Calculated properties

Compound & Symmetry & Theory & Result \\
\hline
orthorhombic NiGe & - & MACE-MPA-0 (machine-learned potential) & volume of the unit cell 109.7 Å³; number of formula units Z 4 \\
Co3Ni8 intermetallic & C2/m, monoclinic & SevenNet-l3i5 (machine-learned potential) & unit-cell volume (Z = 2) 237.8 Å³ \\
molybdenum fluoride MoF3 & R32, rhombohedral & r2SCAN+U & cell volume V (hexagonal axes) 351.8 Å³; number of formula units Z 6; volume per atom 14.66 Å³ \\
SiSn & P-3m1, trigonal & PBEsol & cell volume V 105.9 Å³; number of formula units Z 2; volume per atom 26.48 Å³ \\